Computed values

FeCH3PO3·H2O (P21) was studied in r2SCAN+rVV10, where its magnetic moment per atom equals 0.00 μB/atom.

Within r2SCAN+rVV10 shifted to the HSE06 gap, RbKMg2Sb2 (P4mm) is found to have a static refractive index n(0) of 2.68, a high-frequency dielectric constant ε∞ of 7.19, a real part of the complex refractive index at 589 nm of 3.18, a long-wavelength birefringence of 0.080, a birefringence Δn at 589 nm of 0.203 and a photon energy hν at the 1 per micron onset of direct absorption of 2.04 eV.